Computed values

compound, space group, theory, result
Sc3Pd2Ag, P4/mmm, HSE03, unit cell volume 112.7 Å³; number of formula units Z 1
CuIn3P2Se2, P-4m2, PBEsol, cell volume (8 atoms) 198.4 Å³
baghdadite (Ca3ZrSi2O9), -, PBE+D3, unit cell volume (60 atoms) 784.2 Å³
monoclinic ZrO2, P21/c, HSE06, unit cell volume 140.7 Å³; number of atoms in the cell 12
CuAlTe2, I-42d, LDA, unit cell volume (Z = 4) 423.2 Å³; volume per atom 26.45 Å³
Sc2Ge, P6_3/mmc, HSE06, cell volume V 117.6 Å³; number of atoms in the cell 6
Cs2Ag2VTe4, C222, r2SCAN+rVV10, unit cell volume 630.5 Å³; number of formula units Z 2
rhombohedral Bi, R-3m, B3LYP, "unit cell volume (hexagonal axes, 6 atoms) 251.8 Å³; volume per atom 41.97 Å³"
La4PtSeTe2, Imma, r2SCAN, unit cell volume (32 atoms) 1014 Å³
C30H28O4S4, P-1, r2SCAN+rVV10, volume of the conventional unit cell (66 atoms) 646.8 Å³; volume per atom 9.800 Å³
cubic AlP, -, r2SCAN, volume of the unit cell 164.7 Å³; number of atoms in the cell 8
ScAl2Ga2N5, Imm2, PET-OMAD-S (machine-learned potential), unit cell volume 230.8 Å³; number of formula units Z 2